{"formula": "Ta2PbO6", "sg": "C2/c, no. 15", "case": "temperature: 300, mass of: Pb, mass: 118.7", "xc": "Boltzmann equation in r²SCAN, with Pb's mass set to 118.7", "relative coherence contribution to the lattice thermal conductivity at room temperature (BTE, r2SCAN, one element's mass changed) [%]": 8.58, "4-phonon to total scattering rate ratio τ_4ph⁻¹/τ_tot⁻¹ for heat-carrying modes with one element's mass rescaled (phonon BTE, r2SCAN, 300 K) [%]": 7.2, "mean free path above which phonons carry half of the heat at room temperature (Boltzmann transport equation, r²SCAN, altered mass for one element) [nm]": 31.1, "a-axis lattice thermal conductivity κ_lat at room temperature with mass substitution on one element (r2SCAN, phonon BTE) [W/(m K)]": 3.73, "r2SCAN lattice thermal conductivity κ_lat in the b direction at room temperature from the Boltzmann transport equation with one element's mass altered [W/(m K)]": 4.53, "phonon thermal conductivity in the c direction at room temperature from the BTE with r2SCAN force constants and one element assigned a different mass [W/(m K)]": 5.58}
{"formula": "hexagonal antiperovskite Ba3SbN", "case": "temperature: 300, mass of: Sb, mass: 209.0", "xc": "Boltzmann equation in r²SCAN+rVV10, with Sb's mass set to 209", "relative coherence contribution to the lattice thermal conductivity at room temperature (BTE, r2SCAN, one element's mass changed) [%]": 9.05, "4-phonon to total scattering rate ratio τ_4ph⁻¹/τ_tot⁻¹ for heat-carrying modes with one element's mass rescaled (phonon BTE, r2SCAN, 300 K) [%]": 16.9, "mean free path above which phonons carry half of the heat at room temperature (Boltzmann transport equation, r²SCAN, altered mass for one element) [nm]": 6.1, "a-axis lattice thermal conductivity κ_lat at room temperature with mass substitution on one element (r2SCAN, phonon BTE) [W/(m K)]": 0.80, "r2SCAN lattice thermal conductivity κ_lat in the b direction at room temperature from the Boltzmann transport equation with one element's mass altered [W/(m K)]": 0.80, "phonon thermal conductivity in the c direction at room temperature from the BTE with r2SCAN force constants and one element assigned a different mass [W/(m K)]": 2.55}
{"formula": "SnGe2O6", "sg": "P-31m, no. 162", "case": "temperature: 300, mass of: Sn, mass: 72.6", "xc": "Boltzmann equation in r²SCAN, with Sn's mass set to 72.6", "relative coherence contribution to the lattice thermal conductivity at room temperature (BTE, r2SCAN, one element's mass changed) [%]": 1.19, "4-phonon to total scattering rate ratio τ_4ph⁻¹/τ_tot⁻¹ for heat-carrying modes with one element's mass rescaled (phonon BTE, r2SCAN, 300 K) [%]": 1.7, "mean free path above which phonons carry half of the heat at room temperature (Boltzmann transport equation, r²SCAN, altered mass for one element) [nm]": 102.0, "a-axis lattice thermal conductivity κ_lat at room temperature with mass substitution on one element (r2SCAN, phonon BTE) [W/(m K)]": 30.88, "r2SCAN lattice thermal conductivity κ_lat in the b direction at room temperature from the Boltzmann transport equation with one element's mass altered [W/(m K)]": 30.88, "phonon thermal conductivity in the c direction at room temperature from the BTE with r2SCAN force constants and one element assigned a different mass [W/(m K)]": 28.02}
{"formula": "Ga2SiTe", "sg": "I-42d", "case": "temperature: 300, mass of: Te, mass: 209.0", "xc": "Boltzmann equation in r²SCAN+rVV10, with Te's mass set to 209", "relative coherence contribution to the lattice thermal conductivity at room temperature (BTE, r2SCAN, one element's mass changed) [%]": 1.00, "4-phonon to total scattering rate ratio τ_4ph⁻¹/τ_tot⁻¹ for heat-carrying modes with one element's mass rescaled (phonon BTE, r2SCAN, 300 K) [%]": 8.6, "mean free path above which phonons carry half of the heat at room temperature (Boltzmann transport equation, r²SCAN, altered mass for one element) [nm]": 149.7, "a-axis lattice thermal conductivity κ_lat at room temperature with mass substitution on one element (r2SCAN, phonon BTE) [W/(m K)]": 10.37, "r2SCAN lattice thermal conductivity κ_lat in the b direction at room temperature from the Boltzmann transport equation with one element's mass altered [W/(m K)]": 10.37, "phonon thermal conductivity in the c direction at room temperature from the BTE with r2SCAN force constants and one element assigned a different mass [W/(m K)]": 9.00}